DFT results

We ran DFT (r2SCAN) on a dilute V solute in A15 Nb3Al (space group Pm-3n) (remark: it replaces Al) and found that its ΔH_sol at saturation is -0.46 eV and its solute-induced volume change is -1.5 Å³ per solute atom. When a dilute Te solute in L12 FeNi3 (space group Pm-3m) is calculated with DFT (r2SCAN) (remark: it replaces Fe), the ΔH_sol at saturation is 1.25 eV and the solute-induced volume change is 8.6 Å³ per solute atom. We ran DFT (r2SCAN) on a dilute B substitutional on P (B_P) in hexagonal molybdenum monophosphide and found that its ΔH_sol at saturation is 0.87 eV and its solute-induced volume change is -6.2 Å³ per solute atom. We ran DFT (r2SCAN) on a dilute Ge solute in FePd2 (space group I4/mmm) (remark: it replaces Fe) and found that its ΔH_sol at saturation is 0.34 eV and its solute-induced volume change is 2.3 Å³ per solute atom. When the dilute limit of Ba doping in MoRu₇ (space group #187) is calculated with DFT (r2SCAN) (remark: it replaces Mo), the ΔH_sol at saturation is 5.49 eV and the solute-induced volume change is 10.3 Å³ per solute atom. When the dilute limit of Sb doping in Gd₂BiO₂ (space group #139) is calculated with DFT (r2SCAN) (remark: it replaces Bi), the ΔH_sol at saturation is -0.05 eV and the solute-induced volume change is -1.3 Å³ per solute atom. We ran DFT (r2SCAN) on a dilute Ge solute in ZrSi2 (space group Cmcm) (remark: it replaces Si) and found that its ΔH_sol at saturation is 0.06 eV and its solute-induced volume change is 2.3 Å³ per solute atom. We ran DFT (r2SCAN) on a dilute N substitutional on S (N_S) in Zr₅Pb₃S (space group #193) and found that its ΔH_sol at saturation is 0.15 eV and its solute-induced volume change is -8.2 Å³ per solute atom. When the dilute limit of Si doping in L10 iron palladium is calculated with DFT (r2SCAN) (remark: it replaces Fe), the ΔH_sol at saturation is 0.71 eV and the solute-induced volume change is 0.5 Å³ per solute atom. When the dilute limit of Si doping in orthorhombic palladium diselenide is calculated with r²SCAN+rVV10 (remark: it replaces Se), the ΔH_sol at saturation is 1.39 eV and the solute-induced volume change is -4.3 Å³ per solute atom. We ran DFT (r2SCAN) on the dilute limit of Si doping in ordered W₀.₈₇₅Mo₀.₁₂₅ (space group #229) (remark: it replaces W) and found that its ΔH_sol at saturation is 1.51 eV and its solute-induced volume change is -3.4 Å³ per solute atom. When a dilute Sc solute in ZrGe2 (space group Cmcm) is calculated with DFT (r2SCAN) (remark: it replaces Zr), the ΔH_sol at saturation is -0.18 eV and the solute-induced volume change is -0.6 Å³ per solute atom. When the dilute limit of Rh doping in Sc₆In₂O (space group #225) is calculated with DFT (r2SCAN) (remark: it replaces In), the ΔH_sol at saturation is 0.89 eV and the solute-induced volume change is -10.2 Å³ per solute atom. When a dilute Zr substitutional on Ta (Zr_Ta) in 2H-tantalum disulphide is calculated with r²SCAN+rVV10, the ΔH_sol at saturation is 1.01 eV, the solute-induced volume change is 6.1 Å³ per solute atom and the solute magnetic moment is 0.2 μB. When the dilute limit of In doping in Mg₂Pt (space group #140) is calculated with DFT (r2SCAN) (remark: it replaces Mg), the ΔH_sol at saturation is 0.19 eV and the solute-induced volume change is 0.4 Å³ per solute atom. When the dilute limit of Si doping in Zr₃GaC₂ (space group #194) is calculated with DFT (r2SCAN) (remark: it replaces Ga), the ΔH_sol at saturation is 0.52 eV and the solute-induced volume change is -2.8 Å³ per solute atom. We ran DFT (r2SCAN) on the dilute limit of Mo doping in YCu₆O₈ (space group #225) (remark: it replaces Y) and found that its ΔH_sol at saturation is 1.85 eV, its solute-induced volume change is -8.2 Å³ per solute atom and its solute magnetic moment is 1.3 μB. When the dilute limit of Sn doping in YFe₂Al₁₀ (space group #63) is calculated with DFT (r2SCAN) (remark: it replaces Al), the ΔH_sol at saturation is 0.79 eV and the solute-induced volume change is 6.8 Å³ per solute atom. We ran DFT (r2SCAN) on a dilute Ti substitutional on Nb (Ti_Nb) in Nb₂CS MAX phase and found that its ΔH_sol at saturation is -0.06 eV and its solute-induced volume change is -2.0 Å³ per solute atom.